DFT results

chromium arsenide Cr₂As (Fm3̄m, no. 225) by r2SCAN meta-GGA (remark: not the ground state; doubtful) => cell volume (12 atoms) 201.1 Å³
SnC₂N₄ (Pn3̄m, no. 224) by DFT (PBEsol) => cell volume 389.5 Å³, number of atoms in the cell 14, volume per atom 27.82 Å³